| crystal | space group | case | theory | remark | result |
|---|---|---|---|---|---|
| BaScAs | P4/nmm | (101) facet, 7.9 Å thick film | HSE06 hybrid DFT | - | density of states within about 0.2 eV of the Fermi level 0.803 states/eV per atom |
| Ca$_2$HfNb$_3$Ir$_4$ | C222 | pressurized to 4 GPa | DFT-LDA | - | density of states within about 0.2 eV of the Fermi level 0.386 states/eV per atom |
| NaMgLaAg | F-43m | - | DFT (PBEsol) | - | density of states within about 0.2 eV of the Fermi level 0.929 states/eV per atom; mean Fermi velocity 3.189 10⁵ m/s; shear modulus (Hill average) 9.92 GPa; Young's modulus (Hill average) 27.24 GPa; elastic constant C11 40.96 GPa; elastic constant C12 32.94 GPa |
| Ga2N | R-3m | - | r²SCAN+SOC | - | density of states within about 0.2 eV of the Fermi level 0.177 states/eV per atom |
| Ir$_3$PtAg | R3m | pressurized to 2.5 GPa | DFT (PBEsol) | - | density of states within about 0.2 eV of the Fermi level 1.132 states/eV per atom |
| V4SnB2Se | P-6m2 | - | DFT-LDA | - | density of states within about 0.2 eV of the Fermi level 0.592 states/eV per atom |
| Hf$_4$MoPd$_3$ | P4/mmm | (110) facet, 6.9 Å thick film | DFT (PBEsol) | doubtful | density of states within about 0.2 eV of the Fermi level 1.136 states/eV per atom |
| Nb$_4$W$_3$Mo$_4$ | - | (110) slab, ≈9-Å-thick layer with the outermost W substituted by Cr, indices in the ordered crystal's lattice basis | HSE06 hybrid DFT | - | density of states within about 0.2 eV of the Fermi level 0.587 states/eV per atom |
| HfMoN | P4/nmm | (100) facet, 9.5 Å thick film | HSE06 hybrid DFT | - | density of states within about 0.2 eV of the Fermi level 0.404 states/eV per atom |
| Cr2Ru | P-3m1 | - | r2SCAN meta-GGA | doubtful | density of states within about 0.2 eV of the Fermi level 1.019 states/eV per atom; spin polarisation near the Fermi level 85.71 %; shear modulus (Hill average) 63.46 GPa; Young's modulus (Hill average) 168.2 GPa; elastic constant C11 276.6 GPa; elastic constant C12 122.7 GPa |
| AuCuAg | P3m1 | - | r²SCAN+SOC | - | density of states within about 0.2 eV of the Fermi level 0.274 states/eV per atom |
| Ta$_9$Cu | Cmmm | pressurized to 4.5 GPa | DFT (PBEsol) | - | density of states within about 0.2 eV of the Fermi level 1.157 states/eV per atom |